Simulation summary

Formula	Functional	Volume [Å³/atom]
C15 Laves phase GdRu2	r²SCAN	18.2